Computed values

GeMg$_2$Pt$_5$ [No. 55] / r2SCAN meta-GGA / permittivity at 633 nm (ε1): -9.8 / permittivity at 633 nm (ε2): 37
LaSc$_2$Y$_2$ [No. 127] / r2SCAN meta-GGA / permittivity at 633 nm (ε1): -4.2 / permittivity at 633 nm (ε2): 22